Compound & Symmetry & Functional & Remark & Result \\
\hline
orthorhombic Bi$_4$O$_5$S & Aea2 & r2SCAN+rVV10 & - & total spin moment per formula unit 0.00 μB \\
tetragonal EuMnAlIn$_2$ & P4/mmm & PBEsol & another spin order may be lower & net moment 6.98 μB per formula unit \\
Cu4CrSe5 & P2/m & r2SCAN+rVV10 & the magnetic order is undecided & total magnetic moment 2.87 μB/formula unit \\
cubic KFeO$_3$ & Pm-3m & PBEsol & - & total spin moment 3.84 μB/formula unit \\
orthorhombic LiH$_2$PO$_4$ & Fdd2 & r²SCAN & - & total magnetic moment 0.00 μB per formula unit \\
tetragonal CoSe & - & r²SCAN & - & net moment 0.00 μB/formula unit \\
Tl2TiO5 & Pnma & r²SCAN & - & total magnetic moment per formula unit 0.00 μB \\
triclinic YIn$_3$O$_6$ & P1 & r²SCAN & - & net magnetic moment 0.00 μB per formula unit \\
Mn2Rh3Bi & P-3m1 & HSE06 & - & magnetic moment per formula unit 10.12 μB \\
tetragonal K$_5$PdSbH$_2$ & P4/mmm & r²SCAN & - & net magnetic moment 0.00 μB/formula unit \\
rhombohedral FeNi$_6$ & R-3m & PBEsol & another spin order may be lower & net moment per formula unit 6.18 μB \\
orthorhombic Er$_2$AlGe$_2$ & Immm & r²SCAN & 4f moments left out & total spin moment per formula unit 0.00 μB \\
cubic Cd$_2$MnReO$_6$ & Fm-3m & PBEsol & doubtful; another spin order may be lower & net moment per formula unit 2.27 μB \\
CsAs4O6Br & P6/mmm & r2SCAN+rVV10 & - & total magnetic moment per formula unit 0.00 μB \\
ZrNi4Rh & F-43m & r²SCAN & - & net moment 1.95 μB per formula unit \\
orthorhombic NaBeB$_3$O$_6$ & Pna2$_1$ & r²SCAN & - & total magnetic moment 0.00 μB per formula unit \\
lucabindiite (KAs$_4$O$_6$Cl) & - & vdW-DF3-opt2 & - & net moment 0.00 μB per formula unit \\
orthorhombic Lu(BF$_4$)F$_2$ & Pca2$_1$ & r²SCAN & - & net moment 0.00 μB per formula unit \\
hexagonal CuZnO$_2$ & P-6m2 & r²SCAN & doubtful; another spin order may be lower & net moment per formula unit 1.01 μB \\
monoclinic Ca$_2$MgGaN$_3$ & Cm & r²SCAN & - & total spin moment 0.00 μB/formula unit \\
Ruddlesden-Popper Sr$_2$ZrO$_4$ & I4/mmm & r2SCAN+rVV10 & - & magnetic moment 0.00 μB per formula unit \\
DyAsO4 & I41/amd & PBEsol & other calculations of this phase find no net moment & magnetic moment per formula unit 5.00 μB \\
orthorhombic Fe$_2$Co$_2$PdNi$_3$ & Pmm2 & WC & another spin order may be lower & total spin moment per formula unit 11.22 μB \\
hexagonal YRh$_3$Ga$_2$ & P6/mmm & r²SCAN & - & total spin moment 0.00 μB per formula unit \\
tetragonal Sr$_2$TiRuO$_6$ & I4/mmm & r²SCAN & another spin order may be lower & net moment 2.0 μB per formula unit \\
orthorhombic Sr$_2$MgO$_2$(SO$_4$) & Cmme & r²SCAN & - & total magnetic moment 0.00 μB/formula unit \\
Fe3ZnC & Pm-3m & PBEsol & - & magnetic moment 4.14 μB per formula unit \\
Fe4Pt3Pd & C2/m & r²SCAN & another spin order may be lower & total spin moment 14.29 μB per formula unit \\
Mn2FeO6 & P2 & r2SCAN+U & the magnetic order is undecided & magnetic moment per formula unit 1.00 μB \\
tetragonal LiMnN & P4/nmm & r²SCAN & - & magnetic moment 0.00 μB per formula unit \\
orthorhombic ThNb$_2$O$_7$ & Cmcm & r²SCAN & - & net moment 0.00 μB per formula unit \\
cubic HfFeIrSn & F-43m & r²SCAN & - & total spin moment 0.00 μB per formula unit \\